{"compound": "cesium zirconium chloride", "space_group": "Fm-3m", "system": "mobile holes (h⁺)", "method": "HSE06 with spin–orbit coupling", "S at carrier concentration 1e+18 cm⁻³ and T = 300 K [μV/K]": 735, "S at carrier concentration 1e+19 cm⁻³ and T = 300 K [μV/K]": 537, "S at carrier concentration 1e+20 cm⁻³ and T = 300 K [μV/K]": 341, "S at carrier concentration 1e+21 cm⁻³ and T = 300 K [μV/K]": 153}
{"compound": "ScInB₂O₆", "space_group": "R-3", "system": "mobile holes (h⁺)", "method": "HSE06 with spin–orbit coupling", "S at carrier concentration 1e+18 cm⁻³ and T = 300 K [μV/K]": 677, "S at carrier concentration 1e+19 cm⁻³ and T = 300 K [μV/K]": 479, "S at carrier concentration 1e+20 cm⁻³ and T = 300 K [μV/K]": 284, "S at carrier concentration 1e+21 cm⁻³ and T = 300 K [μV/K]": 116}
{"compound": "ZrMg₆O₈", "space_group": "Fm-3m", "system": "mobile holes (h⁺)", "method": "r²SCAN with spin–orbit coupling", "S at carrier concentration 1e+18 cm⁻³ and T = 300 K [μV/K]": 806, "S at carrier concentration 1e+19 cm⁻³ and T = 300 K [μV/K]": 608, "S at carrier concentration 1e+20 cm⁻³ and T = 300 K [μV/K]": 409, "S at carrier concentration 1e+21 cm⁻³ and T = 300 K [μV/K]": 211}
{"compound": "Ba₅As₂OS", "space_group": "Cmc2₁", "system": "mobile holes (h⁺)", "method": "r²SCAN with spin–orbit coupling", "remark": "The undoped crystal's own electrons and holes change the coefficient by 10 μV/K or more up to 10¹⁸ per cm³ at 900 K, and the second set's often at heavier doping and lower temperature too. Those values hang on the gap, and on giving electrons and holes the same relaxation time. r2SCAN usually makes a gap too narrow. HSE06 gives these bands a gap of 1.12 eV", "S at carrier concentration 1e+18 cm⁻³ and T = 300 K [μV/K]": 419, "S at carrier concentration 1e+19 cm⁻³ and T = 300 K [μV/K]": 227, "S at carrier concentration 1e+20 cm⁻³ and T = 300 K [μV/K]": 78, "S at carrier concentration 1e+21 cm⁻³ and T = 300 K [μV/K]": 20}
{"compound": "GaAl2N3", "space_group": "Cm", "system": "holes", "method": "r²SCAN with spin–orbit coupling", "S at carrier concentration 1e+18 cm⁻³ and T = 300 K [μV/K]": 652, "S at carrier concentration 1e+19 cm⁻³ and T = 300 K [μV/K]": 455, "S at carrier concentration 1e+20 cm⁻³ and T = 300 K [μV/K]": 264, "S at carrier concentration 1e+21 cm⁻³ and T = 300 K [μV/K]": 111}
{"compound": "Zn₂SrBaF₈", "space_group": "I-4", "system": "mobile holes (h⁺)", "method": "r²SCAN with spin–orbit coupling", "remark": "The holes are so heavy that they may hop rather than move in bands, which the calculation assumes", "S at carrier concentration 1e+18 cm⁻³ and T = 300 K [μV/K]": 670, "S at carrier concentration 1e+19 cm⁻³ and T = 300 K [μV/K]": 472, "S at carrier concentration 1e+20 cm⁻³ and T = 300 K [μV/K]": 278, "S at carrier concentration 1e+21 cm⁻³ and T = 300 K [μV/K]": 107}
{"compound": "DyH3", "space_group": "P-3c1", "system": "holes", "method": "r²SCAN with spin–orbit coupling", "remark": "The undoped crystal's own electrons and holes change the coefficient by 10 μV/K or more up to 10¹⁹ per cm³ at 300 K, up to 10¹⁹ at 600 K and up to 10²⁰ at 900 K, and the second set's often at heavier doping and lower temperature too. Those values hang on the gap, and on giving electrons and holes the same relaxation time. r2SCAN can close a real gap. In the DFT code and without spin-orbit coupling, HSE06 gives these bands a gap of 0.22 eV", "S at carrier concentration 1e+18 cm⁻³ and T = 300 K [μV/K]": 18, "S at carrier concentration 1e+19 cm⁻³ and T = 300 K [μV/K]": 66, "S at carrier concentration 1e+20 cm⁻³ and T = 300 K [μV/K]": 48}
{"compound": "AlPSe4", "space_group": "P-42c", "system": "electrons", "method": "r²SCAN with spin–orbit coupling", "S at carrier concentration 1e+18 cm⁻³ and T = 300 K [μV/K]": -474, "S at carrier concentration 1e+19 cm⁻³ and T = 300 K [μV/K]": -279, "S at carrier concentration 1e+20 cm⁻³ and T = 300 K [μV/K]": -111, "S at carrier concentration 1e+21 cm⁻³ and T = 300 K [μV/K]": -21}
{"compound": "Cu₂ThSi₂", "space_group": "I4/mmm", "system": "mobile holes (h⁺)", "method": "r²SCAN with spin–orbit coupling", "remark": "The undoped crystal's own electrons and holes change the coefficient by 10 μV/K or more up to 10²¹ per cm³ at 300 K, up to 10²¹ at 600 K and up to 10²¹ at 900 K, and the second set's often at heavier doping and lower temperature too. Those values, of which some even have their sign reversed, hang on the overlap, and on giving electrons and holes the same relaxation time. r2SCAN can close a real gap", "S at carrier concentration 1e+18 cm⁻³ and T = 300 K [μV/K]": 3, "S at carrier concentration 1e+19 cm⁻³ and T = 300 K [μV/K]": 3, "S at carrier concentration 1e+20 cm⁻³ and T = 300 K [μV/K]": 3, "S at carrier concentration 1e+21 cm⁻³ and T = 300 K [μV/K]": 5}
{"compound": "AlSc₃O₆", "space_group": "R-3", "system": "electron carriers", "method": "r²SCAN with spin–orbit coupling", "S at carrier concentration 1e+18 cm⁻³ and T = 300 K [μV/K]": -662, "S at carrier concentration 1e+19 cm⁻³ and T = 300 K [μV/K]": -464, "S at carrier concentration 1e+20 cm⁻³ and T = 300 K [μV/K]": -274, "S at carrier concentration 1e+21 cm⁻³ and T = 300 K [μV/K]": -134}
{"compound": "zinc orthostannate", "space_group": "Cmmm", "system": "electron carriers", "method": "HSE06 with spin–orbit coupling", "S at carrier concentration 1e+18 cm⁻³ and T = 300 K [μV/K]": -310, "S at carrier concentration 1e+19 cm⁻³ and T = 300 K [μV/K]": -134, "S at carrier concentration 1e+20 cm⁻³ and T = 300 K [μV/K]": -35}
{"compound": "Cu2BeSnTe4", "space_group": "I-4", "system": "electrons", "method": "r²SCAN with spin–orbit coupling", "remark": "The undoped crystal's own electrons and holes change the coefficient by 10 μV/K or more up to 10¹⁸ per cm³ at 300 K, up to 10¹⁹ at 600 K and up to 10²⁰ at 900 K, and the second set's often at heavier doping and lower temperature too. Those values hang on the gap, and on giving electrons and holes the same relaxation time. r2SCAN usually makes a gap too narrow. HSE06 gives these bands a gap of 0.57 eV", "S at carrier concentration 1e+18 cm⁻³ and T = 300 K [μV/K]": -217, "S at carrier concentration 1e+19 cm⁻³ and T = 300 K [μV/K]": -199, "S at carrier concentration 1e+20 cm⁻³ and T = 300 K [μV/K]": -82, "S at carrier concentration 1e+21 cm⁻³ and T = 300 K [μV/K]": -28}
{"compound": "rubidium dodecahydro-closo-dodecaborate", "space_group": "Fm-3", "system": "mobile holes (h⁺)", "method": "r²SCAN with spin–orbit coupling", "remark": "The holes are so heavy that they may hop rather than move in bands, which the calculation assumes", "S at carrier concentration 1e+18 cm⁻³ and T = 300 K [μV/K]": 882, "S at carrier concentration 1e+19 cm⁻³ and T = 300 K [μV/K]": 683, "S at carrier concentration 1e+20 cm⁻³ and T = 300 K [μV/K]": 485, "S at carrier concentration 1e+21 cm⁻³ and T = 300 K [μV/K]": 288}
{"compound": "thorium nitride iodide", "space_group": "P4/nmm", "system": "mobile holes (h⁺)", "method": "HSE06 with spin–orbit coupling", "S at carrier concentration 1e+18 cm⁻³ and T = 300 K [μV/K]": 415, "S at carrier concentration 1e+19 cm⁻³ and T = 300 K [μV/K]": 225, "S at carrier concentration 1e+20 cm⁻³ and T = 300 K [μV/K]": 83, "S at carrier concentration 1e+21 cm⁻³ and T = 300 K [μV/K]": 64}
{"compound": "ZnMg₂O₃", "space_group": "Cmc2₁", "system": "electron carriers", "method": "r²SCAN with spin–orbit coupling", "S at carrier concentration 1e+18 cm⁻³ and T = 300 K [μV/K]": -354, "S at carrier concentration 1e+19 cm⁻³ and T = 300 K [μV/K]": -169, "S at carrier concentration 1e+20 cm⁻³ and T = 300 K [μV/K]": -48}
{"compound": "fluorite-type radium fluoride", "system": "mobile holes (h⁺)", "method": "HSE06 with spin–orbit coupling", "S at carrier concentration 1e+18 cm⁻³ and T = 300 K [μV/K]": 771, "S at carrier concentration 1e+19 cm⁻³ and T = 300 K [μV/K]": 572, "S at carrier concentration 1e+20 cm⁻³ and T = 300 K [μV/K]": 376, "S at carrier concentration 1e+21 cm⁻³ and T = 300 K [μV/K]": 191}
{"compound": "ordered Cd₀.₅Zn₀.₅O", "space_group": "P-4m2", "system": "electron carriers", "method": "r²SCAN with spin–orbit coupling", "remark": "The undoped crystal's own electrons and holes change the coefficient by 10 μV/K or more up to 10¹⁸ per cm³ at 600 K and up to 10¹⁹ at 900 K, and the second set's often at heavier doping and lower temperature too. Those values hang on the gap, and on giving electrons and holes the same relaxation time. r2SCAN usually makes a gap too narrow. HSE06 gives these bands a gap of 1.44 eV", "S at carrier concentration 1e+18 cm⁻³ and T = 300 K [μV/K]": -204, "S at carrier concentration 1e+19 cm⁻³ and T = 300 K [μV/K]": -73, "S at carrier concentration 1e+20 cm⁻³ and T = 300 K [μV/K]": -26}
{"compound": "CdAg₂SiS₄", "space_group": "I-42m", "system": "electron carriers", "method": "r²SCAN with spin–orbit coupling", "S at carrier concentration 1e+18 cm⁻³ and T = 300 K [μV/K]": -300, "S at carrier concentration 1e+19 cm⁻³ and T = 300 K [μV/K]": -126, "S at carrier concentration 1e+20 cm⁻³ and T = 300 K [μV/K]": -34}
{"compound": "HfLa₂N₂Se₂", "space_group": "I4/mmm", "system": "mobile holes (h⁺)", "method": "r²SCAN with spin–orbit coupling", "remark": "The undoped crystal's own electrons and holes change the coefficient by 10 μV/K or more up to 10¹⁸ per cm³ at 900 K, and the second set's often at heavier doping and lower temperature too. Those values hang on the gap, and on giving electrons and holes the same relaxation time. r2SCAN usually makes a gap too narrow. HSE06 gives these bands a gap of 1.59 eV", "S at carrier concentration 1e+18 cm⁻³ and T = 300 K [μV/K]": 394, "S at carrier concentration 1e+19 cm⁻³ and T = 300 K [μV/K]": 207, "S at carrier concentration 1e+20 cm⁻³ and T = 300 K [μV/K]": 79, "S at carrier concentration 1e+21 cm⁻³ and T = 300 K [μV/K]": 27}
{"compound": "TiNa₂OS₂", "space_group": "P2₁/c", "system": "electron carriers", "method": "HSE06 with spin–orbit coupling", "remark": "The electrons are so heavy that they may hop rather than move in bands, which the calculation assumes", "S at carrier concentration 1e+18 cm⁻³ and T = 300 K [μV/K]": -737, "S at carrier concentration 1e+19 cm⁻³ and T = 300 K [μV/K]": -538, "S at carrier concentration 1e+20 cm⁻³ and T = 300 K [μV/K]": -341, "S at carrier concentration 1e+21 cm⁻³ and T = 300 K [μV/K]": -154}
{"compound": "Sc₂BaSi₃O₁₀", "space_group": "P2₁/m", "system": "mobile holes (h⁺)", "method": "HSE06 with spin–orbit coupling", "remark": "The holes are so heavy that they may hop rather than move in bands, which the calculation assumes", "S at carrier concentration 1e+18 cm⁻³ and T = 300 K [μV/K]": 701, "S at carrier concentration 1e+19 cm⁻³ and T = 300 K [μV/K]": 503, "S at carrier concentration 1e+20 cm⁻³ and T = 300 K [μV/K]": 307, "S at carrier concentration 1e+21 cm⁻³ and T = 300 K [μV/K]": 125}
{"compound": "CuYSrSe₃", "space_group": "Cmcm", "system": "electron carriers", "method": "HSE06 with spin–orbit coupling", "S at carrier concentration 1e+18 cm⁻³ and T = 300 K [μV/K]": -431, "S at carrier concentration 1e+19 cm⁻³ and T = 300 K [μV/K]": -238, "S at carrier concentration 1e+20 cm⁻³ and T = 300 K [μV/K]": -83}
{"compound": "Sr₆CaHfB₆O₁₈", "space_group": "R-3", "system": "electron carriers", "method": "r²SCAN with spin–orbit coupling", "S at carrier concentration 1e+18 cm⁻³ and T = 300 K [μV/K]": -510, "S at carrier concentration 1e+19 cm⁻³ and T = 300 K [μV/K]": -315, "S at carrier concentration 1e+20 cm⁻³ and T = 300 K [μV/K]": -145, "S at carrier concentration 1e+21 cm⁻³ and T = 300 K [μV/K]": -56}
{"compound": "magnesium orthoborate", "space_group": "Pnnm", "system": "electron carriers", "method": "r²SCAN with spin–orbit coupling", "S at carrier concentration 1e+18 cm⁻³ and T = 300 K [μV/K]": -393, "S at carrier concentration 1e+19 cm⁻³ and T = 300 K [μV/K]": -204, "S at carrier concentration 1e+20 cm⁻³ and T = 300 K [μV/K]": -63}